First-principles data

According to PET-MAD-S 1.6 (machine-learned potential), Ca₂SO in P4/mmm, tetragonal has a unit-cell volume (Z = 1) of 75.97 Å³ and a volume per atom of 18.99 Å³.
According to DFT (r2SCAN), YSc8 in I4/mmm has a cell volume (Z = 2) of 466.6 Å³.
According to LAK, Ca₃AlO in Pm3̄m, cubic has a unit cell volume (Z = 1) of 113.4 Å³.
According to hybrid DFT (HSE06), Hg₂Zn₂Se₃Te in P4̄m2, tetragonal has a unit cell volume of 220.0 Å³, a number of atoms in the cell of 8 and a volume per atom of 27.50 Å³.
According to hybrid DFT (HSE06), Tb(SH)₃ in P6₃/m, hexagonal has a unit cell volume of 223.2 Å³ and a number of atoms in the cell of 14.
According to DFT (LDA), LaCoIn₅ in P4/mmm, tetragonal has a cell volume V (Z = 1) of 155.5 Å³ and a volume per atom of 22.22 Å³.
At the hybrid DFT (HSE06) level, NaSb in P2₁2₁2₁, orthorhombic shows a cell volume V of 491.5 Å³ and a number of formula units Z of 8.
According to PET-OMAD-S (machine-learned potential), rutile PtO2 in P42/mnm has a unit cell volume (Z = 2) of 64.87 Å³.